| Compound | Theory | Remark | Result |
|---|---|---|---|
| F-43m ZnS(110) on P4mm PbTiO3(100) | r2SCAN+rVV10 | - | W$_{sep}$ 0.736 J/m²; shortest interatomic distance across the interface 2.04 angstrom; potential step due to the interface dipole 1.13 eV |
| GaN(11$\bar{2}$0) (P6$_3$mc)/GaP(110) (F$\bar{4}$3m), fit 2 | r2SCAN+rVV10 | - | W$_{sep}$ 1.03 J/m²; shortest interatomic distance across the interface 1.82 angstrom; potential step due to the interface dipole -0.214 eV |
| BaI$_2$(100) (Pnma)/LiBr(100) (Fm$\bar{3}$m) | r2SCAN+rVV10 | - | W$_{sep}$ 0.235 J/m²; shortest interatomic distance across the interface 2.85 angstrom; potential step due to the interface dipole 0.633 eV |
| F-43m TiNiSn(110) on F-43m ZrCoBi(110) | r2SCAN+rVV10 | - | W$_{sep}$ 3.98 J/m²; shortest interatomic distance across the interface 2.45 angstrom; potential step due to the interface dipole 0.619 eV |
| RbDyO$_2$(0001) (R$\bar{3}$m)/SnO$_2$(101) (P4$_2$/mnm) | r2SCAN+rVV10 | - | W$_{sep}$ 0.629 J/m²; shortest interatomic distance across the interface 2.96 angstrom; potential step due to the interface dipole -4.15 eV |
| MoO$_3$(100) (Pnma)/ZrO$_2$(110) (Fm$\bar{3}$m) | r2SCAN+rVV10 | - | W$_{sep}$ 0.704 J/m²; shortest interatomic distance across the interface 2.25 angstrom; potential step due to the interface dipole 1.12 eV |
| MoSi$_2$(001) (I4/mmm)/InNbO$_4$(010) (P2/c) | r2SCAN+rVV10 | this method failed a lab check: work of separation | W$_{sep}$ 1.99 J/m² |
| GeTe(11$\bar{2}$0) (R3m)/SrIn$_2$P$_2$(0001) (P6$_3$/mmc) | r2SCAN+rVV10 | - | W$_{sep}$ 1.24 J/m²; shortest interatomic distance across the interface 2.68 angstrom |